- orthorhombic PuCuBaSe3 [Cmcm]: r2SCAN+rVV10 magnetic moment 0.00 μB per atom